DFT-PBEsol run on RhCu6Ag2 (Imm2) finished: bulk modulus B_0 = 164 GPa